DFT results

1. β-Si3N4 in P63/m, vacancy of Si next to interstitial O: HSE (remark: the host may rearrange around v_Si–O_i(-6); v_Si–O_i(-6) may not be converged; v_Si–O_i can rearrange into a lower defect; v_Si(-4) may not be converged; v_Si can rearrange into a lower defect; the host may rearrange around O_i(-2)) pairing energy for Fermi energy at the conduction band edge (positive means attraction) -1.89 eV
2. Zn5NiV4O16 in C2/m: r²SCAN ΔH_f -2.12 eV atom⁻¹
3. RbLuCuS3 (rubidium lutetium copper sulfide) in #63: r²SCAN closest Cu–S contact distance 2.28 Å, closest Lu–S contact distance 2.67 Å, closest Rb–S contact distance 3.40 Å
4. Li2ThP2 (lithium thorium phosphide) in #164: r²SCAN + spin-orbit coupling valence-band spin splitting Δ_v 0.00 meV, valence-band spin-splitting constant 0.00 eV Å, conduction-band spin splitting 0.00 meV, SOC-induced spin-splitting parameter α (conduction band) 0.00 eV Å
5. MnPt2Sb in I4/mmm, on the lattice of MnRh2Sb: PBEsol+DMFT maximum PM-phase persistent d-shell moment 3.594 μB, largest instantaneous d-shell magnetic moment 3.727 μB
6. La6Al2SiS14 in P3, holes: HSE06 + spin-orbit coupling Seebeck coefficient (1e+18 cm⁻³ doping, 600 K) 609 μV/K, Seebeck coefficient (1e+19 cm⁻³ doping, 600 K) 412 μV/K, Seebeck coefficient (1e+20 cm⁻³ doping, 600 K) 225 μV/K, Seebeck coefficient (1e+21 cm⁻³ doping, 600 K) 74 μV/K
7. PdGa2O3 (palladium gallium oxide) in #166: r²SCAN computed energy gap 0.00 eV
8. Sc-Pd-Al compound Sc4Pd3Al in #123: r²SCAN unscreened Drude plasma energy 5.11 eV, unscreened plasma energy (minimum over polarisation directions) 4.32 eV, lowest plasmon excitation energy 11.65 eV, plasmonic figure of merit −ε′/ε″ at 633 nm 0.39, solar energy absorption of an opaque layer 41 %, T_vis of a 10 nm film 41 %
9. Sr3Lu4O9 (strontium lutetium oxide) in #146: r²SCAN elastic stiffness constant C11 221 GPa, elastic stiffness constant C12 103 GPa, elastic stiffness constant C13 63.1 GPa, elastic stiffness constant C33 245 GPa, elastic stiffness constant C44 43.9 GPa, elastic stiffness constant C14 0.7 GPa
10. LiAs3O8 in #12: B3PW91 computed energy gap 3.42 eV
11. Rb3La3US8 (rubidium lanthanum uranium sulfide) in #166: r²SCAN+rVV10 computed direct band gap 0.72 eV, computed energy gap including spin-orbit interaction 0.52 eV
12. LuMoO4Br in P-1, +0.8% uniaxial strain along [001]: HSE computed energy gap 3.20 eV
13. Zr2TaSe6 (zirconium tantalum selenide) in #2, Sb atom occupying a Se lattice site (SbSe) (next to 2 Ta and 1 Zr), on 1 of 24 sublattice sites: r²SCAN+D3(BJ) energy of substitution 2.00 eV
14. Al2SiO in #122: r²SCAN centroid of the phonon DOS 310 1/cm, Debye temperature from the mean phonon frequency 594 K, largest phonon band gap 0 1/cm, ZPVE 57.6 meV/atom, isochoric specific heat capacity (298 K) 0.829 J/(g K)
15. stannite Cu2HgSnTe4: r²SCAN+rVV10 computed energy gap 0.00 eV
16. Y-Rh-Ir compound Y2RhIr in #123: r²SCAN electronic density of states at the Fermi level N(E_F) 0.30 per eV per atom